Simulation summary

NbSn (space group P6/mmm) by DFT-r2SCAN => magnetic moment 0.00 μB/formula unit
Fe6Ni2N (space group P4/mmm) by DFT-r2SCAN (remark: the magnetic order is undecided) => total spin moment per formula unit 0.00 μB
RuCu3Ni2 (space group P3m1) by LAK (remark: another spin order may be lower) => magnetic moment 2.70 μB per formula unit
MnIn (space group P6/mmm) by LDA (VWN) (remark: another spin order may be lower) => net magnetic moment 2.99 μB per formula unit